First-principles data

formula; symmetry; functional; result
TbB2C; Pbam; r2SCAN meta-GGA; "r2SCAN electron-phonon resistivity at 300 K in the lowest-resistivity direction 24.16 μΩ cm; resistivity anisotropy ρ_max/ρ_min (r2SCAN) 1.82; phonon-limited resistivity at 77 K from the Ziman formula (r2SCAN) 2.65 μΩ cm; phonon-limited temperature coefficient of resistivity α (300 K) 0.487 % per K; Drude relaxation time at 300 K (r2SCAN) 11.0 fs; intraband plasma energy at the r2SCAN level 3.65 eV"
Co2Al9; P2_1/c, no. 14; r2SCAN meta-GGA; r2SCAN electron-phonon resistivity at 300 K in the lowest-resistivity direction 18.29 μΩ cm
Cu3InS4; I-42m, no. 121; r2SCAN meta-GGA; "r2SCAN electron-phonon resistivity at 300 K in the lowest-resistivity direction 24.79 μΩ cm; resistivity anisotropy ρ_max/ρ_min (r2SCAN) 1.26; phonon-limited resistivity at 77 K from the Ziman formula (r2SCAN) 4.39 μΩ cm; temperature coefficient of resistivity (TCR) due to electron-phonon scattering at 300 K, calculated with r2SCAN 0.376 % per K; Drude relaxation time at 300 K (r2SCAN) 13.1 fs; intraband plasma energy at the r2SCAN level 3.60 eV"
Ti6ON5; C2/m, no. 12; r2SCAN meta-GGA; "r2SCAN electron-phonon resistivity at 300 K in the lowest-resistivity direction 31.54 μΩ cm; resistivity anisotropy ρ_max/ρ_min (r2SCAN) 1.71; phonon-limited resistivity at 77 K from the Ziman formula (r2SCAN) 2.52 μΩ cm; temperature coefficient of resistivity (TCR) due to electron-phonon scattering at 300 K, calculated with r2SCAN 0.439 % per K; Drude relaxation time at 300 K (r2SCAN) 5.4 fs; intraband plasma energy at the r2SCAN level 4.92 eV"